{"compound": "Gd₂HfO₅", "space_group": "Cmcm", "method": "r2SCAN", "K0 [GPa]": 148}
{"compound": "PdPtIn", "space_group": "C2/m", "method": "r2SCAN", "K0 [GPa]": 169}